Computed values

| Crystal | Space group | Method | Remark | Result | experiment |
|---|---|---|---|---|---|
| zinc-blende CdTe | - | r2SCAN and r2SCAN+rVV10 | - | optical permittivity ε$_{opt}$ 7.49; ε$_{ionic}$ 2.97; index of refraction 2.74; optical anisotropy Δn 0.000; reflectivity below the band gap 0.216; electronic polarizability 11.3 Å³ per formula unit | electronic permittivity = 7.2 (optical dielectric constant), refractive index = 2.6 (zincblende, infrared) |
| Nb$_2$V$_3$Ga | P6$_3$/mmc | DFT-r2SCAN | - | E$_{form}$ -0.2 eV/atom | - |
| TiV$_4$W$_3$ | P4/mmm | DFT-r2SCAN | - | free-carrier plasma energy without interband screening 6.37 eV; first (lowest) plasmon energy 11.51 eV; solar absorptance of an opaque sample 37 %; visible light transmittance of a 10 nm film 20 %; energy width ΔE of the hyperbolic window 0.00 eV; average interband ε₂ between 800 and 2500 nm 37 | - |
| FeCo$_2$Ir$_2$ZnGa$_2$ | Imma | DFT-HSE06 | doubtful: it includes the strain energy of another functional's geometry | E$_{form}$ -0.4 eV/atom | - |
| BaSiN$_2$ | Cmce | diffusion Monte Carlo on cohesion (with LDA's fixed nodes, against r2SCAN) | - | DMC correction to the cohesive energy 0.01 eV/atom | - |
| C$_{12}$H$_{14}$O$_2$ | P$\bar{1}$ | r2SCAN+rVV10 shifted to the HSE06 gap | - | optical absorption edge at 1 μm⁻¹ (direct transitions only) 5.70 eV; calculated absorption onset energy minus bandgap 0.02 eV; optical absorption edge at 10 μm⁻¹ (direct transitions only) 6.43 eV; direct-transition absorption coefficient α(589 nm) 0.00 per μm; theoretical maximum power conversion efficiency of a 0.5 μm thick solar cell from direct absorption 0.0 % | - |
| Fe$_2$Ni$_3$Pt | P4/mmm | DFT-r2SCAN | - | magnetization M 1.4 μB/atom | - |
| La$_2$MgIn$_8$ | P4/mmm | DFT-r2SCAN | - | density of electronic states at ε$_F$ 0.42 per eV per atom | - |